Calculations on CaY2S4 in Pnma with DFT-r2SCAN yield a per cent change in a-axis length for a unit-cell volume change of 1 per cent of 0.32, a Δb/b (%) per 1% ΔV/V of 0.30 and a Δc/c$_{0}$ in percent at a ΔV/V$_{0}$ of 1% of 0.38.

Calculations on tetragonal CoPd$_{7}$ in I4/mmm with DFT-r2SCAN yield a per cent change in a-axis length for a unit-cell volume change of 1 per cent of 0.34 and a Δc/c$_{0}$ in percent at a ΔV/V$_{0}$ of 1% of 0.33.

Calculations on orthorhombic YFeO3 in Pnma with r²SCAN+U yield a per cent change in a-axis length for a unit-cell volume change of 1 per cent of 0.26, a Δb/b (%) per 1% ΔV/V of 0.40 and a Δc/c$_{0}$ in percent at a ΔV/V$_{0}$ of 1% of 0.34.

With DFT-r2SCAN, we obtain for rhombohedral SrZrN$_{2}$ in R$\bar{3}$m a per cent change in a-axis length for a unit-cell volume change of 1 per cent of 0.34 and a Δc/c$_{0}$ in percent at a ΔV/V$_{0}$ of 1% of 0.32.